When Au4La2Ca3 (P21/c, monoclinic) is calculated with DFT-r2SCAN, the energy above the convex hull is 16 meV/atom, the E_coh is 3.89 eV/atom, the DOS at E_F is 0.71 per eV per atom, the band-structure Sommerfeld coefficient γ_band is 15.12 mJ/(mol K²), the mass per unit volume is 8.13 g/cm3 and the formation energy E_f calculated with spin–orbit coupling (SOC) is -0.822 eV/atom.